Simulation summary

| Compound | Symmetry | Case | Functional | Remark | Result |
|---|---|---|---|---|---|
| Mg2Si | Fm-3m | +2% uniaxial strain along [111] | PET-OMAD-S (machine-learned potential) | - | strain energy 2.489 meV atom⁻¹; uniaxial stress (+ tensile, − compressive) 1.873 GPa |
| B3 aluminum monophosphide | - | +1% (001) biaxial strain | rSCAN | - | strain energy 1.755 meV atom⁻¹; mean biaxial stress (tension positive) 1.361 GPa |
| rutile tin(IV) oxide | - | -3% (001) biaxial strain, out-of-plane dimension fixed | rigid-ion Morse (force field) | - | strain energy 35.82 meV atom⁻¹; mean biaxial stress (tension positive) -17.22 GPa |
| B2NP | Amm2, No. 38 | under uniaxial strain of -4.5% in the [100] direction, other dimensions fixed | PBE+D3 | - | strain energy 35.09 meV atom⁻¹; uniaxial stress (+ tensile, − compressive) -23.32 GPa |
| rhombohedral BaTiO3 | R3m | +1.5% biaxial strain in the (0001) plane, other dimensions held | PET-OMAD-S+D3(BJ) (machine-learned potential) | - | strain energy 5.966 meV atom⁻¹; mean biaxial stress (tension positive) 4.899 GPa |
| zinc blende indium monophosphide | F-43m, No. 216 | +1% (110) biaxial strain | MACE-MPA-0 (machine-learned potential) | - | strain energy 2.023 meV atom⁻¹; mean biaxial stress (tension positive) 1.205 GPa |
| antifluorite disodium telluride | - | uniaxial strain ∥ [110]: -0.8% | rev-vdW-DF2 | - | strain energy 0.307 meV atom⁻¹; uniaxial stress (+ tensile, − compressive) -0.245 GPa |
| ordered Cd0.5Zn0.5S | P-4m2, No. 115 | +2.4% (001) biaxial strain | PET-OMAD-S+D3(BJ) (machine-learned potential) | - | strain energy 4.747 meV atom⁻¹; mean biaxial stress (tension positive) 1.452 GPa |
| wurtzite boron monophosphide | P6_3mc, No. 186 | uniaxial strain ∥ [0001]: +3% | GFN1-xTB (tight binding) | - | strain energy 12.94 meV atom⁻¹; uniaxial stress (+ tensile, − compressive) 11.22 GPa |
| AgBiO2 | Pmc2_1, No. 26 | -1% (001) biaxial strain | PET-OMAD-S+D3(BJ) (machine-learned potential) | doubtful: it relaxed to a cell whose proportions differ from the given one's by over 8% | strain energy 1.129 meV atom⁻¹; mean biaxial stress (tension positive) -1.306 GPa |
| Sr2NH | R-3m | +2.4% uniaxial strain along [11-20], other dimensions held | DFT (PBEsol) | - | strain energy 3.452 meV atom⁻¹; uniaxial stress (+ tensile, − compressive) 2.448 GPa |
| rock salt lead monoselenide | Fm-3m, No. 225 | +1% (001) biaxial strain | PET-MAD-S 1.6 (machine-learned potential) | - | strain energy 2.258 meV atom⁻¹; mean biaxial stress (tension positive) 1.168 GPa |